Computed values

Calculations on Mo2Ti3 (space group #166) with DFT-LDA yield a cell volume (hexagonal axes, Z = 3) of 229.2 Å³. With DFT (PBE), we obtain for Ba2CsAsBr2 (space group #187) a cell volume (6 atoms) of 252.9 Å³. With DFT (PBEsol), we obtain for Hf4Ti2OsRu (space group P4/mmm) a cell volume (8 atoms) of 143.2 Å³. Calculations on hcp Sc (space group P63/mmc) with DFT (PBE) yield a cell volume of 49.14 Å³, a number of atoms in the cell of 2 and a volume per atom of 24.57 Å³. With DFT-LDA, we obtain for VNi5 (space group F-43m) a cell volume (Z = 4) of 255.8 Å³ and a volume per atom of 10.66 Å³. With PET-MAD-S 1.6 (machine-learned potential), we obtain for ScBa6Mg (space group #187) a cell volume of 392.6 Å³ and a number of atoms in the cell of 8. Calculations on HfMgN2 (space group #141) with r²SCANh yield a cell volume of 177.9 Å³ and a number of formula units Z of 4. With DFT (r2SCAN), we obtain for SnSc2GeO7 (space group #8) a cell volume (22 atoms) of 293.5 Å³ and a volume per atom of 13.34 Å³.